First-principles data

[r2SCAN with HSE06 band edges] tetragonal Sn2TiO4 in P42/mbc, tetragonal, Ti-on-Sn antisite defect (remark: further charges may be stable): 0–0 transition energy for hole capture starting from charge state +1 = 1.12 eV, Franck–Condon shift for hole capture at charge +1 = 0.78 eV, average phonon energy for hole capture in charge state +1 = 67 meV, lower limit on the Huang–Rhys factor for hole capture by a center of charge +1 = 11.7, classical NMP hole-capture barrier (initial charge state +1) = 0.04 eV
[DFT-r2SCAN] tetragonal RuMnO4 in I41md, tetragonal: enthalpy of formation = -1.60 eV per atom
[DFT-r2SCAN] orthorhombic CrBaO4 in Cmcm, orthorhombic: VB1–VB2 splitting = 0.00 eV
[DFT-r2SCAN] tetragonal Al5ZnFe4 in P4/m, tetragonal (remark: the magnetic order is undecided): maximum atomic magnetic moment μ_max = 2.05 μ_B, net magnetization = 0.00 T, absolute spin polarisation at the Fermi level = 0.00 %, energy advantage of parallel spin alignment over the best alternative arrangement = -2.5 meV per magnetic atom
[DFT-r2SCAN] Ba2PtF6 in Cmce: DOS effective mass m_d* of the conduction band = 18 m_0, CB effective density of states at 300 K = 2e+21 cm⁻³, energy distance from the lowest conduction band to the next = 0.00 eV, hole effective mass = 7.5 m_0, density of states effective mass of holes = 22 m_0, valence-band effective DOS at 300 K = 2.6e+21 cm⁻³
[PET-OMat-S (machine-learned potential)] tetragonal AlInMgTe4 in I-4, tetragonal: lowest zone-centre optic mode frequency (negative when imaginary) = 52.01 cm⁻¹
[HSE06 + spin-orbit coupling] BaLa2TiN4 in Cmcm, holes: thermoelectric power (TEP) at 900 K with doping of 1e+18 per cubic centimetre = 800 uV/K, thermoelectric power (TEP) at 900 K with doping of 1e+19 per cubic centimetre = 601 uV/K, thermoelectric power (TEP) at 900 K with doping of 1e+20 per cubic centimetre = 403 uV/K, thermoelectric power (TEP) at 900 K with doping of 1e+21 per cubic centimetre = 207 uV/K
[DFT-r2SCAN] Y2RuSn in P4/mmm: stiffness coefficient c11 = 161 GPa, stiffness coefficient c12 = 30.3 GPa, stiffness coefficient c13 = 63.1 GPa, stiffness coefficient c33 = 94.4 GPa, stiffness coefficient c44 = 33.0 GPa, stiffness coefficient c66 = 20.0 GPa
[r2SCAN+D3(BJ)] tetragonal OI2 in I41/amd, tetragonal: lowest zone-centre optic mode frequency (negative when imaginary) = -42.45 cm⁻¹
[r2SCAN+U] orthorhombic Fe2YCaO6 in Pmn21, orthorhombic: mean Bader atomic volume of calcium = 11.1 Å3, mean Bader atomic volume of yttrium = 12.0 Å3, mean Bader atomic volume of iron = 7.1 Å3, mean Bader atomic volume of oxygen = 12.2 Å3
[DFT-r2SCAN] MgAlO(PO4) in P21/c, at 300 K: phonon thermal conductivity (κ_ph) = 9.9 W m-1 K-1, isotopically pure lattice thermal conductivity = 10 W m-1 K-1, phonon thermal conductivity κ_ph in grains of size 100 nm = 5.8 W m-1 K-1, thermal diffusivity of the lattice = 4.7 mm²/s, ρc_v = 2.11 MJ/(m³ K), specific-heat-weighted anharmonic phonon linewidth in percent of frequency = 1.2
[r2SCAN+rVV10] monoclinic IrBa2S in P21/m, monoclinic: electric field gradient (EFG) V_zz at sulfur nuclei = -1.27 ×10²¹ V/m², quadrupole asymmetry parameter for sulfur = 0.35, modulus of the sulfur nuclear quadrupole coupling e²Qq/h = 2.13 MHz, highest S NQR frequency = 1.09 MHz
[r2SCAN+rVV10] triclinic Y2SbO5 in P1, triclinic: calculated minimum vertical gap between the valence and conduction bands = 1.48 eV
[DFT-r2SCAN] Rb2Pb2O3 in I213: electric field gradient (EFG) V_zz at oxygen nuclei = 9.82 ×10²¹ V/m², quadrupole asymmetry parameter for oxygen = 0.07, modulus of the oxygen nuclear quadrupole coupling e²Qq/h = 6.08 MHz, highest O NQR frequency = 1.82 MHz
[HSE06 + spin-orbit coupling] monoclinic ScYSrTe4 in P2/m, monoclinic, conduction electrons: thermoelectric power (TEP) at 300 K with doping of 1e+18 per cubic centimetre = -438 uV/K, thermoelectric power (TEP) at 300 K with doping of 1e+19 per cubic centimetre = -247 uV/K, thermoelectric power (TEP) at 300 K with doping of 1e+20 per cubic centimetre = -104 uV/K, thermoelectric power (TEP) at 300 K with doping of 1e+21 per cubic centimetre = -37 uV/K
[r2SCAN+rVV10] cubic Pt(100) on top of tetragonal Ca2ZnN2(001) (remark: this method failed a lab check: work of separation): work of separation = 2.03 J m⁻²